Computed values

- PtPdCaSi2 [I-4m2]: r²SCAN size of the Pd NMR quadrupolar coupling CQ 38.7 MHz, highest Pd NQR frequency 11.6 MHz, EFG asymmetry parameter η at the Si site 0.64
- Sc4GeAsS2 [P2/m]: r²SCAN size of the As NMR quadrupolar coupling CQ 4.11 MHz, highest As NQR frequency 2.05 MHz